Within r²SCAN+U, triclinic Ba2 F18 Ni7 (space group P$\bar{1}$, no. 2) (300 K) is found to have a κ$_{lat}$ of 3.0 W/(m K), an isotopically pure lattice thermal conductivity of 3.0 W/(m K), a phonon thermal conductivity κ$_{ph}$ in grains of size 100 nm of 2.3 W/(m K), a thermal diffusivity α (lattice only) of 1.1 mm²/s, an isochoric volumetric heat capacity of 2.87 MJ/(m³ K) and a specific-heat-weighted anharmonic phonon linewidth in percent of frequency of 2.1.